Computed values

Ni2In3 co-doped with Au (1 of 8 Ni sites) and Pb (6 of 12 In sites) by r2SCAN (remark: it fails the test of stability) => relative volume of formation -5.36 %, enthalpy of formation from the elements 0.0069 eV/atom, E_hull (compound itself excluded from the hull) 0.1530 eV/atom
Cu10Sn3 co-doped with Pt (6 of 20 Cu sites) and Pb (1 of 6 Sn sites) by r2SCAN (remark: it fails the test of stability) => relative volume of formation -8.03 %, enthalpy of formation from the elements -0.175 eV/atom, E_hull (compound itself excluded from the hull) 0.10 eV/atom
Sb-doped Pt2Al3 (Sb on 1/12 Al sites) by r2SCAN (remark: it fails the test of stability) => relative volume of formation -0.434 %, enthalpy of formation from the elements -0.971 eV/atom, E_hull (compound itself excluded from the hull) 0.073 eV/atom
bulk PtPb by r2SCAN => relative volume of formation -3.88 %, enthalpy of formation from the elements -59.0 kJ/mol, E_hull (compound itself excluded from the hull) -30 kJ/mol, elastic modulus (E) 92.3 GPa, modulus of hydrostatic compression 107 GPa, modulus of rigidity (G) 34 GPa
Ni3Ga with Ag on 4 of 15 Ni sites and Sb on 2 of 5 Ga sites by r2SCAN (remark: it fails the test of stability) => relative volume of formation -13.5 %, enthalpy of formation from the elements -0.0485 eV/atom, E_hull (compound itself excluded from the hull) 0.17 eV/atom
Cu3Sn co-doped with Zn (6 of 30 Cu sites) and Bi (4 of 10 Sn sites) by r2SCAN (remark: it fails the test of stability) => relative volume of formation -6.92 %, enthalpy of formation from the elements 0.0636 eV/atom, E_hull (compound itself excluded from the hull) 0.11 eV/atom
Au9In4 co-doped with Cu (4 of 36 Au sites) and Al (3 of 16 In sites) by r2SCAN (remark: it fails the test of stability) => relative volume of formation -4.74 %, enthalpy of formation from the elements -0.179 eV/atom, E_hull (compound itself excluded from the hull) 0.022 eV/atom
AuAl with Pd on 3 of 12 Au sites by r2SCAN => relative volume of formation 2.10 %, enthalpy of formation from the elements -0.519 eV/atom, E_hull (compound itself excluded from the hull) 0.018 eV/atom
Ag2Ga with Fe on 9 of 18 Ag sites and Zn on 1 of 9 Ga sites by r2SCAN (remark: it fails the test of stability) => relative volume of formation -7.05 %, enthalpy of formation from the elements 0.0723 eV/atom, E_hull (compound itself excluded from the hull) 0.15 eV/atom
bulk Pt2Ga by r2SCAN => relative volume of formation -10.05 %, enthalpy of formation from the elements -165.99 kJ/mol, E_hull (compound itself excluded from the hull) -6.18 kJ/mol, elastic modulus (E) 198.200 GPa, modulus of hydrostatic compression 210.0 GPa, modulus of rigidity (G) 73.8 GPa
Au5Sn co-doped with Zn (2 of 20 Au sites) and Al (1 of 4 Sn sites) by r2SCAN (remark: it fails the test of stability) => relative volume of formation 0.0957 %, enthalpy of formation from the elements -0.0985 eV/atom, E_hull (compound itself excluded from the hull) 0.045 eV/atom
bulk AgZn by r2SCAN => relative volume of formation -2.30 %, enthalpy of formation from the elements -5.98 kJ/mol, E_hull (compound itself excluded from the hull) -0.40 kJ/mol